Calculations on Ba5B4TeO14 [No. 128] (T = 300 K) with r2SCAN yield a κ_L of 0.85 W/m·K, a lattice contribution to thermal conductivity in the isotopically pure limit of 0.86 W/m·K, a lattice thermal conductivity of a polycrystal with 100 nm grains of 0.79 W/m·K, a lattice heat diffusivity of 0.42 mm²/s, a C_V per unit volume of 2.03 MJ/(m³ K) and a heat-capacity-weighted anharmonic phonon linewidth as a percentage of frequency of 5.4.
With r²SCAN+rVV10, we obtain for Cu2Al2Te3S [No. 5] (T = 300 K) a lattice thermal conductivity κ_L in the a direction of 8.2 W/m·K, a κ_lat (b axis) of 7.2 W/m·K and a κ_lat (c axis) of 7.8 W/m·K.